{"compound": "CeCo2B2C", "space_group": "I4/mmm", "method": "r²SCAN", "net moment [μB/formula unit]": 0.00}
{"compound": "ErZnAsO", "space_group": "P4/nmm", "method": "r²SCAN", "remark": "4f moments left out", "net moment [μB/formula unit]": 0.00}
{"compound": "MnPtAgAl", "space_group": "F-43m, no. 216", "method": "GGA-PBE", "remark": "another spin order may be lower", "net magnetic moment [μB/formula unit]": 3.95}
{"compound": "Mg7Hg7ZnTcSe8S8", "space_group": "Pm", "method": "r2SCAN+rVV10", "net moment [μB/formula unit]": 5.00}
{"compound": "Mn5FeCo2Ni4", "space_group": "P4/mmm, no. 123", "method": "r²SCAN", "net moment per formula unit [μB]": 28.01}
{"compound": "Mn3SiTe4", "space_group": "I-42m", "method": "r²SCAN", "remark": "not the ground state", "magnetic moment [μB per formula unit]": 13.23}
{"compound": "BiCuNiO4", "space_group": "Imma, no. 74", "method": "r2SCAN+U", "magnetic moment per formula unit [μB]": 0.00}
{"compound": "CaMo", "space_group": "P2_1/m, no. 11", "method": "r²SCAN", "total spin moment per formula unit [μB]": 0.1}
{"compound": "MnFePd3Ni3", "space_group": "P4mm, no. 99", "method": "WC", "remark": "another spin order may be lower", "magnetic moment [μB/formula unit]": 9.56}
{"compound": "NaY2CoO6", "space_group": "P21/c", "method": "GGA-PBE", "magnetic moment [μB/formula unit]": 2.0}
{"compound": "strontium nickel tungstate", "space_group": "P4/mbm, no. 127", "method": "SCAN", "remark": "another spin order may be lower", "net moment per formula unit [μB]": 1.62}
{"compound": "Zr5Sn3O", "space_group": "P63/mcm", "method": "GGA-PBEsol", "net magnetic moment per formula unit [μB]": 0.00}
{"compound": "Mg3(SO4)2(OH)2", "space_group": "P43212", "method": "r²SCAN", "total magnetic moment [μB/formula unit]": 0.00}
{"compound": "La2RuAlO6", "space_group": "I4/m, no. 87", "method": "HSE03", "remark": "another spin order may be lower", "total magnetic moment [μB per formula unit]": 1.0}
{"compound": "Lu2Os", "space_group": "I4/mmm, no. 139", "method": "r²SCAN", "total spin moment [μB per formula unit]": 0.00}
{"compound": "CoH", "space_group": "Fm-3m", "method": "r²SCAN", "remark": "other calculations of this phase find no net moment", "net moment [μB/formula unit]": 1.42}